Computed values

Compound & Symmetry & Theory & Result \\
\hline
C5H5O2N3 & P21/m & r²SCAN+rVV10 & calculated lowest direct bandgap 4.30 eV \\
chalcopyrite BeSiAs2 & - & HSE06 hybrid DFT & calculated lowest direct bandgap 1.66 eV; calculated fundamental gap including spin–orbit effects 1.55 eV \\
ordered Hg0.5Cd0.5Se & P-4m2, No. 115 & HSE06 hybrid DFT & calculated lowest direct bandgap 0.64 eV \\
SrNi4O8 & R-3m, No. 166 & HSE06 hybrid DFT & calculated lowest direct bandgap 1.66 eV \\
SrMg2N2 & Pnma & HSE06 hybrid DFT & calculated lowest direct bandgap 3.15 eV; crystal density 3.91 g/cm^3; energy above the lowest-energy combination of other phases 47 meV/atom \\
La2CuGaO6 & R-3 & HSE06 hybrid DFT & calculated lowest direct bandgap 2.24 eV; calculated fundamental gap including spin–orbit effects 2.06 eV \\
Sr2Mo3O8 & R3m & HSE06 hybrid DFT & calculated lowest direct bandgap 2.28 eV; calculated fundamental gap including spin–orbit effects 2.28 eV; crystal density 5.72 g/cm^3; energy above the lowest-energy combination of other phases 88 meV/atom \\
Mg3HgO4 & Cm & HSE06 hybrid DFT & calculated lowest direct bandgap 2.21 eV \\